Simulation summary

1. BiUO4 (R-3m): HSE computed least direct gap 2.57 eV